Calculated properties

[r²SCAN+U] MgO3V (Cmcm): mean-field critical temperature = 42 K, Curie–Weiss temperature = 39 K, bandwidth of spin-wave excitations = 44 meV, maximum spin wave speed c_max = 1.6 km/s
[r2SCAN] AuCoCuLa2 (Cmcm): mean-field critical temperature = 1220 K, Curie–Weiss temperature = 1220 K, bandwidth of spin-wave excitations = 1110 meV
[r2SCAN] Sc5Zn3 (P4/mmm): mean-field critical temperature = 371 K
[r²SCAN+U+rVV10] ordered Zr0.5Ti0.5Br3 (P-1): mean-field critical temperature = 196 K, Curie–Weiss temperature = -196 K, bandwidth of spin-wave excitations = 51 meV
[r²SCAN+U] CrMoNbO6 (C2/c): mean-field critical temperature = 108 K, Curie–Weiss temperature = 88 K
[r²SCAN+U+rVV10] Na4FeI6F (F-43m): mean-field critical temperature = 22 K, Curie–Weiss temperature = -67 K, bandwidth of spin-wave excitations = 4.6 meV
[r2SCAN] PdRh2V (P4/mmm): mean-field critical temperature = 227 K